Computed values

Zr5Al3C (P63/mcm)
functional: r2SCAN meta-GGA
mean atomic volume: 19 Å^3/atom

V₅Al₂C₃ (R3̄m, no. 166), neutral vacant carbon site (site 2 of 2), 40-atom supercell
functional: DFT (PBEsol)
N(E) within ~0.4 eV of EF: 0.525 states/eV per atom